First-principles data

crystal; symmetry; theory; computed E_onset − Eg [eV]; absorption threshold for vertical transitions at α = 10 μm⁻¹ [eV]; direct-transition absorption coefficient α(589 nm) [per μm]; ideal PCE at 0.5 μm absorber thickness (direct transitions only) [%]
NaNiCo3O8; C2/m; r2SCAN+U shifted to the HSE06 gap; 0.06; 2.77; 0.00; 9.0